DFT results

Mn(OH)Cl (Pmn21, no. 31) by r2SCAN+U+rVV10 → lead of parallel spins over the best other order -30 meV per magnetic atom
Ba2FeO4 (Cmce) by r2SCAN+U → lead of parallel spins over the best other order 1 meV per magnetic atom
Na2CuFeO4 (C2/m, no. 12) by r2SCAN+U → lead of parallel spins over the best other order -2 meV per magnetic atom
CoZn3 (Pm-3m, no. 221) by r²SCAN → lead of parallel spins over the best other order -9 meV per magnetic atom